Simulation summary

## Ba2Ca(O2)3 (C2/c)
r²SCAN results
unit cell volume: 548.3 Å³
number of formula units Z: 4

## Ag3CuPd3O8 (C2/m)
r2SCAN+U results
unit-cell volume: 411.0 Å³
number of atoms in the cell: 30

## Bi8Te9S3 (Pm)
PET-OMAD-S+D3(BJ) (machine-learned potential) results
volume of the unit cell (20 atoms): 589.2 Å³
volume per atom: 29.46 Å³

## Sn3SiS2Se6 (P-3m1)
PET-OMAD-S+D3(BJ) (machine-learned potential) results
volume of the conventional unit cell (12 atoms): 263.0 Å³

## Pb3BeS3Se (R3m)
RPBE results
volume of the conventional unit cell (hexagonal axes): 743.6 Å³
number of formula units Z: 3
volume per atom: 30.98 Å³

## KGeClF2 (P21/m)
r²SCAN results
volume of the conventional unit cell (10 atoms): 222.9 Å³

## SnZrS4 (C2/m)
LDA results
volume of the unit cell: 511.3 Å³
number of formula units Z: 4

## MnLaSbO (P4/nmm)
r²SCAN results
unit-cell volume: 173.3 Å³
number of atoms in the cell: 8